First-principles data

Formula, Symmetry, System, Functional, Remark, Magnetic moment per atom [μB per atom]
CeAg2O3, C2/m, -, r²SCAN, -, 0.00
NiPrO3, No. 167, -, PBEsol+SOC, -, 0.36
PuRb2O2Cl4, No. 12, +1.6% biaxial strain in the (001) plane, HSE, -, 0.22
MgBeTe2, I-42d, -, HSE06+D3, -, 0.00
Cr4GaCuS8, No. 216, -, r²SCAN, -, 0.00
Ga2MnNa2O6, No. 12, -, r2SCAN+U, -, 0.00
Pt6CrMo, No. 123, -, r²SCAN, -, 0.58
TiSbSe3, No. 62, -, r2SCAN+rVV10, -, 0.20
MnCuNa2Br6, No. 1, -, r2SCAN+U+rVV10, -, 0.40
AlBeCsTe2Se, No. 20, -, r2SCAN+rVV10, -, 0.00
PuPb2KBr8, No. 10, -, r2SCAN+rVV10, -, 0.42
ScFeGe3, Pbcm, -, r²SCAN, -, 0.00
Rh5NiFe6, No. 71, -, r²SCAN, -, 2.14
C8H24N6NiO4, P-1, -, r2SCAN+rVV10, -, 0.05
Mn3B, No. 63, -, r²SCAN, -, 0.00
Co2Nb, No. 194, +1.6% biaxial strain in the (0001) plane, r²SCAN, -, 1.06
Zn2O, No. 131, -, r²SCAN, -, 0.00
Ga8FeSi7O28, No. 1, -, r²SCAN, the magnetic order is undecided, 0.09
Ba3SrNi2P2O12, P-4m2, -, GGA-PBEsol, -, 0.30
Nb6Li3O11, No. 164, -, r²SCAN, the magnetic order is undecided, 0.15
KPt6TlB2, P6/mmm, -, r2SCAN+rVV10, -, 0.00
RuSi, F-43m, -, HSEsol, -, 0.00
Ni2ZnGe, Fm-3m, -, r²SCAN, -, 0.00
CsAg2Se2O6, No. 2, -, r²SCAN, -, 0.00